DFT results

Compound; Symmetry; System; Method; Remark; Result
orthorhombic CeNiC2; Amm2, no. 38; -; r2SCAN; metallic, and in good metals electrons carry most of the heat; "B/G ratio 1.64; speed of sound (longitudinal) 6.02 km/s; transverse sound velocity 3.49 km/s; mean acoustic wave velocity 3.87 km/s; θ_D 488 K; lower limit of lattice thermal conductivity 1.3 W/mK"
rhombohedral Zr2GeTe; R3m, no. 160; -; r2SCAN; -; "4d-projected electron count per Zr site in the occupied bands 3.1; zirconium 4d band centre (filled states only, Fermi level at zero) -2.65 eV; 4s-projected electron count per Ge site in the occupied bands 1.3; germanium 4s band centre (filled states only, Fermi level at zero) -9.19 eV; 4p-projected electron count per Ge site in the occupied bands 3.0; germanium 4p band centre (filled states only, Fermi level at zero) -2.93 eV"
Co4Rh4IrBe3; P4/mmm; -; r2SCAN; -; net magnetic moment μ 0.0 μB/atom
C19H13BrO3S; P-1; H vacancy, site 2i at 0.44 0.95 0.29, in equilibrium with the phases into which the crystal would decompose; r2SCAN+rVV10 with HSE06 band edges; further charges may be stable; "formation energy (charge 0, Fermi level at VBM) 1.14 eV; formation energy (charge -1, Fermi level at VBM) 3.50 eV"